DFT results

crystal & space group & case & theory & remark & result \\
\hline
4H-SiC & P63mc & N on C's site next to interstitial H & r2SCAN meta-GGA & - & metastable (+2/+1) level relative to the valence band maximum 1.43 eV; metastable (+1/0) level relative to the valence band maximum 0.09 eV \\
monoclinic zirconium oxide & - & Al–Ca complex ($\mathrm{Al_{Zr}}$–$\mathrm{Ca_{Zr}}$) & HSE06 hybrid DFT & the host may rearrange around Al_Zr–Ca_Zr(-1) & metastable (−1/−2) level relative to the valence band maximum 2.10 eV; metastable (−1/−2) level's depth below the conduction band minimum 3.11 eV \\
rutile titanium(IV) oxide & P4$_2$/mnm & vacancy–H complex ($\mathrm{V_{O}}$–$\mathrm{H_{i}}$) & HSE06 hybrid DFT & sensitive to the host's soft mode; the atom fills the vacancy & metastable (+2/+1) level relative to the valence band maximum 2.31 eV; metastable (+2/+1) level's depth below the conduction band minimum 1.07 eV \\
monoclinic hafnium dioxide & P2$_1$/c & vacancy–Li complex ($\mathrm{V_{Hf}}$–$\mathrm{Li_{i}}$) & r2SCAN meta-GGA & - & metastable (−1/−2) level relative to the valence band maximum 1.04 eV \\